First-principles data

According to DFT (r2SCAN), AlTa3S6 (space group P63/mcm, #193) has a field gradient Vzz (Al) of -0.73 ×10²¹ V/m², a field gradient's asymmetry (Al) of 0.00, a quadrupole coupling size (Al) of 2.58 MHz, a highest NQR line (Al) of 0.774 MHz, a field gradient Vzz (S) of 4.27 ×10²¹ V/m² and a field gradient's asymmetry (S) of 0.25.

According to hybrid DFT (HSE06), TlSb(SO4)2 (space group P-3, #147) has a calculated least direct gap of 5.30 eV, a calculated band gap with spin-orbit coupling of 4.96 eV and a calculated least direct gap with spin-orbit coupling of 5.00 eV.